Calculations on C12H12N2O16Yb2 in P-1 with r2SCAN+rVV10 yield a ΔE_hull of 118 meV atom⁻¹, an E_coh per atom of 5.21 eV/atom, a crystal density of 3.10 g/cm3 and an E_form (SOC) of -1.123 eV/atom.